First-principles data

compound & symmetry & method & result \\
\hline
orthorhombic GeAsSe(001) with a tetragonal CaMoO4(001) overlayer & - & r²SCAN+rVV10 & work of separation 0.33 J/m2; closest atomic contact across the interface 3.09 Å; interface dipole (ID) 0.21 eV \\
monoclinic Li5RuO6 & C2/m, No. 12 & hybrid DFT (HSE06) & largest magnitude of the magnetisation integrated over one Ru-centred atomic sphere 0.53 Bohr magnetons \\